{"compound": "TaMn₆O₁₂", "space_group": "R3̄, rhombohedral", "method": "r2SCAN+U", "d ln μ/d ln V of the magnetic moment μ": 0.21, "bulk modulus −V(∂P/∂V) [GPa]": 136}
{"compound": "Al₂Pd₃Ti", "space_group": "P4/mmm, tetragonal", "method": "r2SCAN", "d ln μ/d ln V of the magnetic moment μ": 1.33, "bulk modulus −V(∂P/∂V) [GPa]": 165}
{"compound": "Ru₂EuGe₂", "space_group": "I4/mmm, tetragonal", "method": "r2SCAN", "d ln μ/d ln V of the magnetic moment μ": 0.02, "bulk modulus −V(∂P/∂V) [GPa]": 105}
{"compound": "Zn₉Hf₂La", "space_group": "R3̄m, rhombohedral", "method": "r2SCAN", "d ln μ/d ln V of the magnetic moment μ": 0.26, "bulk modulus −V(∂P/∂V) [GPa]": 101}
{"compound": "WGd₂O₆", "space_group": "P2/c, monoclinic", "method": "r2SCAN", "d ln μ/d ln V of the magnetic moment μ": 0.02, "bulk modulus −V(∂P/∂V) [GPa]": 156}
{"compound": "Ti₄InS₈", "space_group": "F4̄3m, cubic", "method": "r2SCAN", "d ln μ/d ln V of the magnetic moment μ": 0.54, "bulk modulus −V(∂P/∂V) [GPa]": 66.3}
{"compound": "Hf4FeCoP2", "space_group": "Pm", "method": "r2SCAN", "d ln μ/d ln V of the magnetic moment μ": 2.25, "bulk modulus −V(∂P/∂V) [GPa]": 164}
{"compound": "AgCrTi₂", "space_group": "P4/mmm, tetragonal", "method": "r2SCAN", "d ln μ/d ln V of the magnetic moment μ": 2.84, "bulk modulus −V(∂P/∂V) [GPa]": 107}
{"compound": "CoFeHfB₂", "space_group": "I4̄m2, tetragonal", "method": "r2SCAN", "d ln μ/d ln V of the magnetic moment μ": 2.77, "bulk modulus −V(∂P/∂V) [GPa]": 218}
{"compound": "IrNiCa", "space_group": "Imma, orthorhombic", "method": "r2SCAN", "d ln μ/d ln V of the magnetic moment μ": 8.77, "bulk modulus −V(∂P/∂V) [GPa]": 137}
{"compound": "AlIr₄Mn₃", "space_group": "Pmmm, orthorhombic", "method": "r2SCAN", "d ln μ/d ln V of the magnetic moment μ": 0.37, "bulk modulus −V(∂P/∂V) [GPa]": 234}
{"compound": "Al₂CeGe₂", "space_group": "P3̄m1, trigonal", "method": "r2SCAN", "d ln μ/d ln V of the magnetic moment μ": 0.40, "bulk modulus −V(∂P/∂V) [GPa]": 70.9}
{"compound": "Al₃Co₂Nb", "space_group": "P4/mmm, tetragonal", "method": "r2SCAN", "d ln μ/d ln V of the magnetic moment μ": 3.25, "bulk modulus −V(∂P/∂V) [GPa]": 165}
{"compound": "ZnNi₃Mn₂", "space_group": "P4/mmm, tetragonal", "method": "r2SCAN", "d ln μ/d ln V of the magnetic moment μ": 0.42, "bulk modulus −V(∂P/∂V) [GPa]": 156}
{"compound": "Sr₃SbO₆", "space_group": "R3̄, rhombohedral", "method": "r2SCAN", "d ln μ/d ln V of the magnetic moment μ": 0.14, "bulk modulus −V(∂P/∂V) [GPa]": 92.0}
{"compound": "Cu₃Co₂Hf₃", "space_group": "P6̄2m, hexagonal", "method": "r2SCAN", "d ln μ/d ln V of the magnetic moment μ": 5.05, "bulk modulus −V(∂P/∂V) [GPa]": 143}
{"compound": "Mg₆ScY₅", "space_group": "Cmmm, orthorhombic", "method": "r2SCAN", "d ln μ/d ln V of the magnetic moment μ": 5.89, "bulk modulus −V(∂P/∂V) [GPa]": 44.1}
{"compound": "C15 LuFe2", "space_group": "Fd-3m", "method": "r2SCAN", "d ln μ/d ln V of the magnetic moment μ": 0.92, "bulk modulus −V(∂P/∂V) [GPa]": 103}
{"compound": "Pd₄RhTi₅", "space_group": "P4/mmm, tetragonal", "method": "r2SCAN", "d ln μ/d ln V of the magnetic moment μ": 1.18, "bulk modulus −V(∂P/∂V) [GPa]": 170}
{"compound": "D03 GaFe₃", "method": "r2SCAN", "d ln μ/d ln V of the magnetic moment μ": 0.72, "bulk modulus −V(∂P/∂V) [GPa]": 154}
{"compound": "MgMnV4O12", "space_group": "C2", "method": "r2SCAN+U", "d ln μ/d ln V of the magnetic moment μ": -0.09, "bulk modulus −V(∂P/∂V) [GPa]": 42.0}
{"compound": "Ti2V4Al3", "space_group": "C2/m", "method": "r2SCAN", "d ln μ/d ln V of the magnetic moment μ": 1.89, "bulk modulus −V(∂P/∂V) [GPa]": 120}
{"compound": "Fe₅Ti", "space_group": "Cmmm, orthorhombic", "method": "r2SCAN", "d ln μ/d ln V of the magnetic moment μ": 1.01}
{"compound": "Na₂Ni(SeO₄)₂·2H₂O", "space_group": "P1̄, triclinic", "method": "r2SCAN+U", "d ln μ/d ln V of the magnetic moment μ": -0.02, "bulk modulus −V(∂P/∂V) [GPa]": 48.6}
{"compound": "InY₃P", "space_group": "Pnma, orthorhombic", "method": "r2SCAN+rVV10", "d ln μ/d ln V of the magnetic moment μ": 0.79, "bulk modulus −V(∂P/∂V) [GPa]": 63.4}
{"compound": "InFe₄Y₄", "space_group": "C2/m, monoclinic", "method": "r2SCAN", "d ln μ/d ln V of the magnetic moment μ": 0.96, "bulk modulus −V(∂P/∂V) [GPa]": 63.0}
{"compound": "InAgY₄", "space_group": "P4/mmm, tetragonal", "method": "r2SCAN", "d ln μ/d ln V of the magnetic moment μ": -0.28, "bulk modulus −V(∂P/∂V) [GPa]": 54.6}
{"compound": "RhMn₂Sc₃Ge₃", "space_group": "Amm2, orthorhombic", "method": "r2SCAN", "d ln μ/d ln V of the magnetic moment μ": 0.68, "bulk modulus −V(∂P/∂V) [GPa]": 106}
{"compound": "V4Rh3Pt2", "space_group": "C2/m", "method": "r2SCAN", "d ln μ/d ln V of the magnetic moment μ": 4.14, "bulk modulus −V(∂P/∂V) [GPa]": 224}
{"compound": "Co₁₂Nb₂P₇", "space_group": "P6̄, hexagonal", "method": "r2SCAN", "d ln μ/d ln V of the magnetic moment μ": 1.28, "bulk modulus −V(∂P/∂V) [GPa]": 241}
{"compound": "HfNbCr", "space_group": "Imma", "method": "r2SCAN", "d ln μ/d ln V of the magnetic moment μ": 2.29, "bulk modulus −V(∂P/∂V) [GPa]": 125}
{"compound": "Ir₂Fe", "space_group": "C2/m, monoclinic", "method": "r2SCAN", "d ln μ/d ln V of the magnetic moment μ": 0.91, "bulk modulus −V(∂P/∂V) [GPa]": 279}